Ag2 I1 Na1 S1 in P4/mbm
functional: r²SCAN+rVV10
theoretical band gap E_g: 0.7 eV

C4 Hf1 Nb2 Ta1 in P4/mmm
functional: DFT-PBE
DOS near E_F (about ±0.2 eV): 0.309 states/eV per atom

In1 Li1 Mg1 in P6_3/mmc, wavelength: 800, thickness: 10
functional: PBEsol, from the optical spectrum
free-carrier plasma energy: 6.30 eV

CsTmZnTe3 in Cmcm
functional: r²SCAN+rVV10
calculated density: 5.95 g/cm3
formation energy ΔE_cp relative to the most competing phases: -26 meV per atom
measured: density 5.955 g/cm³ (orthorhombic, 153 K, calculated from X-ray cell)